Nb2W in I4/mmm | r2SCAN+rVV10 | density of states within about 0.2 eV of the Fermi level: 0.948 states/eV per atom | mean Fermi velocity: 5.450 10⁵ m/s